compound & symmetry & system & method & frequency below which heat is carried (50%) [cm-1] & frequency below which heat is carried (90%) [cm-1] \\
\hline
Nb2PdSe2S4 & C2/m & at 600 K & r2SCAN+rVV10 & 53 & 147 \\
BiCoO$_6$Sb & P4$_2$nm & at 600 K & r2SCAN+U & 66 & 160 \\
OZn & - & at 300 K & r2SCAN & 74 & 158 \\
paraelectric ISSb & - & at 300 K & r2SCAN+rVV10 & 38 & 96 \\
SrPt(BO3)2 & R-3 & at 300 K & r2SCAN & 68 & 149 \\
rhombohedral FOY & R-3m & at 300 K & r2SCAN & 88 & 227 \\
ordered Hg$_{0.5}$Zn$_{0.5}$Te & Pna2$_1$ & at 300 K & r2SCAN+rVV10 & 18 & 76 \\
O$_4$Sb$_2$Sr & C2/m & at 300 K & r2SCAN+rVV10 & 46 & 324 \\